Simulation summary

- GePt5 (space group #12): r2SCAN calculated band gap Eg 0.0 eV
- Mg3PdZn2 (space group #123): r2SCAN stiffness coefficient c11 89.9 GPa, stiffness coefficient c12 58.2 GPa, stiffness coefficient c13 61.2 GPa, stiffness coefficient c33 86.2 GPa, stiffness coefficient c44 63.2 GPa, stiffness coefficient c66 61.1 GPa
- NpRb2Se6U (space group #225): r²SCAN+rVV10 principal component of the electric field gradient at the rubidium site 0.00 ×10²¹ V/m², principal component of the electric field gradient at the uranium site 0.00 ×10²¹ V/m², principal component of the electric field gradient at the neptunium site 0.00 ×10²¹ V/m², principal component of the electric field gradient at the selenium site -2.33 ×10²¹ V/m², Se quadrupolar asymmetry parameter ηQ 0.00
- Ca2CoGa6 (space group #164): r2SCAN partial DOS of Ca 3d states at EF per eV and Ca atom 0.27, partial DOS of Co 3d states at EF per eV and Co atom 1.14, partial DOS of Ga 4s states at EF per eV and Ga atom 0.054, partial DOS of Ga 4p states at EF per eV and Ga atom 0.27